Calculated properties

compound  space group  method  result
Cu2Co2PtNi  P4/mmm  DFT (PBEsol)  cell volume V 69.67 Å³; number of atoms in the cell 6
LuTiSbO6  P312  DFT (PBEsol)  cell volume V (Z = 1) 108.9 Å³
Hf2CuPd  Fm-3m  vdW-DF-cx  cell volume V (Z = 4) 274.0 Å³; volume per atom 17.12 Å³
InB4N5  R3m  DFT (PBE)  cell volume V (hexagonal axes) 232.6 Å³; number of formula units Z 3
HfWAlC  P-6m2  PET-OMAD-S (machine-learned potential)  cell volume V (8 atoms) 115.1 Å³; volume per atom 14.39 Å³
In2PAs  R3m  DFT (PBEsol)  cell volume V (hexagonal axes) 642.3 Å³; number of formula units Z 6; volume per atom 26.76 Å³
Cd2Hg4Se3S3  P1  Stillinger-Weber (force field)  cell volume V 317.6 Å³; number of formula units Z 1
WC  F-43m  SCAN  cell volume V 101.0 Å³; number of formula units Z 4; volume per atom 12.62 Å³